Ca2Ni3PdSb4 in P-4m2 / r2SCAN / ω_p: 4.01 eV / square root of the mean-square Fermi velocity: 4.91 ×10⁵ m/s / ρ_0 × λ: 16.4 ×10⁻¹⁶ Ω m² / minimum plasma frequency: 3.54 eV / maximum plasma energy ħω_p: 4.23 eV / product of resistivity and electron mean free path along the most favourable axis: 14.6 ×10⁻¹⁶ Ω m²
YCr₆P₄ in P6̄m2 / r2SCAN / ω_p: 1.46 eV / square root of the mean-square Fermi velocity: 1.97 ×10⁵ m/s / ρ_0 × λ: 52.2 ×10⁻¹⁶ Ω m² / minimum plasma frequency: 1.29 eV / maximum plasma energy ħω_p: 1.74 eV / product of resistivity and electron mean free path along the most favourable axis: 43.0 ×10⁻¹⁶ Ω m²
Rh₂IrAu in P4/mmm / r2SCAN / ω_p: 6.66 eV / square root of the mean-square Fermi velocity: 5.45 ×10⁵ m/s / ρ_0 × λ: 6.37 ×10⁻¹⁶ Ω m² / minimum plasma frequency: 5.82 eV / maximum plasma energy ħω_p: 7.04 eV / product of resistivity and electron mean free path along the most favourable axis: 5.60 ×10⁻¹⁶ Ω m²
Pd5Zn2In in I4/mmm / r2SCAN / ω_p: 5.30 eV / square root of the mean-square Fermi velocity: 7.49 ×10⁵ m/s / ρ_0 × λ: 13.5 ×10⁻¹⁶ Ω m² / minimum plasma frequency: 5.11 eV / maximum plasma energy ħω_p: 5.67 eV / product of resistivity and electron mean free path along the most favourable axis: 11.4 ×10⁻¹⁶ Ω m²
Sr2FeCuSn4 in Amm2 / r2SCAN / ω_p: 2.45 eV / square root of the mean-square Fermi velocity: 3.74 ×10⁵ m/s / ρ_0 × λ: 32.9 ×10⁻¹⁶ Ω m² / minimum plasma frequency: 1.51 eV / maximum plasma energy ħω_p: 3.20 eV / product of resistivity and electron mean free path along the most favourable axis: 19.4 ×10⁻¹⁶ Ω m²
La₃IrPd in C2/m / r2SCAN / ω_p: 2.46 eV / square root of the mean-square Fermi velocity: 2.93 ×10⁵ m/s / ρ_0 × λ: 25.8 ×10⁻¹⁶ Ω m² / minimum plasma frequency: 2.24 eV / maximum plasma energy ħω_p: 2.77 eV / product of resistivity and electron mean free path along the most favourable axis: 21.1 ×10⁻¹⁶ Ω m²
BaGaAl3 in I4mm / r2SCAN / ω_p: 3.62 eV / square root of the mean-square Fermi velocity: 6.81 ×10⁵ m/s / ρ_0 × λ: 27.2 ×10⁻¹⁶ Ω m² / minimum plasma frequency: 2.26 eV / maximum plasma energy ħω_p: 4.14 eV / product of resistivity and electron mean free path along the most favourable axis: 21.5 ×10⁻¹⁶ Ω m²
Hf₂NiRh₅ in Pbam / r2SCAN / ω_p: 4.59 eV / square root of the mean-square Fermi velocity: 4.09 ×10⁵ m/s / ρ_0 × λ: 10.3 ×10⁻¹⁶ Ω m² / minimum plasma frequency: 4.30 eV / maximum plasma energy ħω_p: 5.00 eV / product of resistivity and electron mean free path along the most favourable axis: 9.10 ×10⁻¹⁶ Ω m²